Computed values

crystal; functional; remark; Allen-Feldman thermal conductivity (600 K) [W/(m K)]
glassy Si77B5N18 (at.%, 2.387 g/cc); r²SCAN+rVV10; "a learned potential made the glass; this method failed its lab check; its conductivities tend to be low"; 0.848
glassy (SnO2)0.734(Ga2O3)0.222(In2O3)0.044; r²SCAN+rVV10; "a learned potential made the glass; this method failed its lab check; its conductivities tend to be low"; 0.958
glassy (Al2O3)0.504(HfO2)0.496; r²SCAN+rVV10; "a learned potential made the glass; this method failed its lab check; its conductivities tend to be low"; 1.23
glassy Ge22Si25Te53; r²SCAN+rVV10; "a learned potential made the glass; this method failed its lab check; its conductivities tend to be low"; 0.139